Computed values

## CsKSeS (#156)
r2SCAN50 results
calculated smallest direct gap: 4.818 eV

## double perovskite Sr2CdWO6 (#14), (001) facet, terminated by 2 O over CdW, from the bulk band edges
DFT-r2SCAN results
surface ionization potential (IP): 6.5 eV

## ordered Sr0.5Ca1.5Ga (#26)
DFT-r2SCAN results
shortest Ca–Ga distance: 3.05 Å
shortest Sr–Ga distance: 3.32 Å

## Pd9Si2 (#62), (011) facet
DFT-r2SCAN results
surface formation energy: 1.6 J/m^2

## filled beta-cristobalite-type CsTaN2
PET-OMat-S (machine-learned potential) results
lowest zone-center optical phonon frequency (negative if imaginary): -91.04 cm⁻¹

## CaMg2P2 (#164), at T = 600 K
DFT-r2SCAN results
κ_lat: 4.0 W/m-K
monoisotopic lattice thermal conductivity: 4.0 W/m-K
κ_L at 100 nm grain size: 3.2 W/m-K
lattice thermal diffusivity α_L: 2.1 mm²/s
volumetric specific heat at constant volume: 1.87 MJ/(m³ K)
C_v-weighted anharmonic phonon linewidth as % of frequency: 2.6

## CsTi2Cl7 (P21/m), at 300 K
r2SCAN+U+rVV10 results
median velocity of phonons carrying heat along the best-conducting direction: 1.3 km/s
τ_median of heat carriers along the axis of largest κ: 2.6 ps

## Mg4Zr13O30 (#2)
DFT-r2SCAN results
volume per atom: 12 Å³ per atom

## Au3LiZn2 (#123)
DFT-r2SCAN results
remark: doubtful: the k-mesh, or the interpolation on it, may be too coarse
lattice parameter along the a axis: 3.146 Å
c: 9.280 Å

## CuGeO3 (#55)
r2SCAN+U results
number of 2p electrons per oxygen atom in filled states: 5.1
centre of gravity of the occupied O 2p states with respect to the top of the valence band: -3.16 eV

## C6H7K2NO9S (#2)
r2SCAN+rVV10 results
C44: 17.1 GPa
C55: 2.2 GPa
C66: 5.8 GPa
C14: -3.2 GPa
C15: 0.4 GPa
C16: 1.5 GPa

## Ca2ZnFeSi4O12 (C2)
r2SCAN+U results
Néel temperature T_N: 1.6 K
mean-field ordering temperature: 2.4 K
Curie-Weiss temperature θ_CW: -1.9 K
magnon bandwidth: 0.34 meV
speed of the fastest magnons: 0.21 km/s
minimum spin-wave velocity: 0.07 km/s